CrIn$_{3}$O$_{6}$ (Ia-3), temperature: 300 | Boltzmann equation in PET-OMat, on a structure that the potential relaxed and DFT didn't (remark: without scattering by spins) | lattice thermal conductivity along b at 300 K by the Boltzmann equation in a learned potential 12.00 W/(m K) | lattice thermal conductivity along c at 300 K by the Boltzmann equation in a learned potential 12.00 W/(m K)